Simulation summary

r2SCAN+rVV10 run on SnSb (Cmcm) finished: Sn 5s partial density of states at the Fermi level per eV per Sn atom = 0.080, Sn 5p partial density of states at the Fermi level per eV per Sn atom = 0.24, Sb 5s partial density of states at the Fermi level per eV per Sb atom = 0.037, Sb 5p partial density of states at the Fermi level per eV per Sb atom = 0.33
r2SCAN+rVV10 run on Sr6BiSe4 (Cmcm) finished: Sr 4d partial density of states at the Fermi level per eV per Sr atom = 0.038, Bi 6s partial density of states at the Fermi level per eV per Bi atom = 0.001, Bi 6p partial density of states at the Fermi level per eV per Bi atom = 0.019, Se 4p partial density of states at the Fermi level per eV per Se atom = 0.001
r²SCAN run on Ca3Al2Ge4 (C2/m) finished: Ca 3d partial density of states at the Fermi level per eV per Ca atom = 0.21, Al 3p partial density of states at the Fermi level per eV per Al atom = 0.11, Ge 4s partial density of states at the Fermi level per eV per Ge atom = 0.013, Ge 4p partial density of states at the Fermi level per eV per Ge atom = 0.54
r²SCAN run on Mg4PdAl (I422) finished: Pd 4d partial density of states at the Fermi level per eV per Pd atom = 0.11, Al 3p partial density of states at the Fermi level per eV per Al atom = 0.45
r2SCAN+U run on Ag2FeF8 (P-3m1) finished: Ag 4d partial density of states at the Fermi level per eV per Ag atom = 0.23, Fe 3d partial density of states at the Fermi level per eV per Fe atom = 0.25, F 2p partial density of states at the Fermi level per eV per F atom = 0.10
r²SCAN run on HfCu2Zn10 (Fmmm) finished: Hf 5d partial density of states at the Fermi level per eV per Hf atom = 0.91, Cu 3d partial density of states at the Fermi level per eV per Cu atom = 0.076, Zn 3d partial density of states at the Fermi level per eV per Zn atom = 0.007
r²SCAN run on Th2In (I4/mcm) finished: Th 6d partial density of states at the Fermi level per eV per Th atom = 0.70, Th 5f partial density of states at the Fermi level per eV per Th atom = 0.18, In 5s partial density of states at the Fermi level per eV per In atom = 0.048, In 5p partial density of states at the Fermi level per eV per In atom = 0.42
r²SCAN run on ScNiPdAu (I-4m2) finished: Sc 3d partial density of states at the Fermi level per eV per Sc atom = 0.44, Ni 3d partial density of states at the Fermi level per eV per Ni atom = 0.38, Pd 4d partial density of states at the Fermi level per eV per Pd atom = 0.11, Au 5d partial density of states at the Fermi level per eV per Au atom = 0.050
r²SCAN run on Hf6NbIn5 (Cmmm) finished: Hf 5d partial density of states at the Fermi level per eV per Hf atom = 0.74, Nb 4d partial density of states at the Fermi level per eV per Nb atom = 0.68, In 5s partial density of states at the Fermi level per eV per In atom = 0.016, In 5p partial density of states at the Fermi level per eV per In atom = 0.22
r²SCAN run on ScNi2In (Pmma) finished: Sc 3d partial density of states at the Fermi level per eV per Sc atom = 0.62, Ni 3d partial density of states at the Fermi level per eV per Ni atom = 0.78, In 5s partial density of states at the Fermi level per eV per In atom = 0.049, In 5p partial density of states at the Fermi level per eV per In atom = 0.43
r2SCAN+rVV10 run on Ba2Sr4Bi3F2 (I4/mmm) finished: Ba 5d partial density of states at the Fermi level per eV per Ba atom = 1.41, Sr 4d partial density of states at the Fermi level per eV per Sr atom = 0.38, Bi 6s partial density of states at the Fermi level per eV per Bi atom = 0.006, Bi 6p partial density of states at the Fermi level per eV per Bi atom = 0.047, F 2p partial density of states at the Fermi level per eV per F atom = 0.029
r²SCAN run on ThMgPd2Ge2 (P-3m1) finished: Th 6d partial density of states at the Fermi level per eV per Th atom = 0.85, Th 5f partial density of states at the Fermi level per eV per Th atom = 0.26, Pd 4d partial density of states at the Fermi level per eV per Pd atom = 0.31, Ge 4s partial density of states at the Fermi level per eV per Ge atom = 0.024, Ge 4p partial density of states at the Fermi level per eV per Ge atom = 0.52
r²SCAN run on La2MnNi4Ge3 (P-4m2) finished: La 5d partial density of states at the Fermi level per eV per La atom = 0.61, La 4f partial density of states at the Fermi level per eV per La atom = 0.063, Mn 3d partial density of states at the Fermi level per eV per Mn atom = 0.31, Ni 3d partial density of states at the Fermi level per eV per Ni atom = 0.53, Ge 4s partial density of states at the Fermi level per eV per Ge atom = 0.026, Ge 4p partial density of states at the Fermi level per eV per Ge atom = 0.38
r²SCAN run on BaSrCuSi3 (Fmmm) finished: Ba 5d partial density of states at the Fermi level per eV per Ba atom = 0.28, Sr 4d partial density of states at the Fermi level per eV per Sr atom = 0.13, Cu 3d partial density of states at the Fermi level per eV per Cu atom = 0.024, Si 3p partial density of states at the Fermi level per eV per Si atom = 0.12
r²SCAN run on Ti4Mo3Cu (Pmmm) finished: Ti 3d partial density of states at the Fermi level per eV per Ti atom = 0.86, Mo 4d partial density of states at the Fermi level per eV per Mo atom = 1.02, Cu 3d partial density of states at the Fermi level per eV per Cu atom = 0.13
r²SCAN run on Zr6AgTe2 (P-62m) finished: Zr 4d partial density of states at the Fermi level per eV per Zr atom = 0.66, Ag 4d partial density of states at the Fermi level per eV per Ag atom = 0.18, Te 5s partial density of states at the Fermi level per eV per Te atom = 0.010, Te 5p partial density of states at the Fermi level per eV per Te atom = 0.047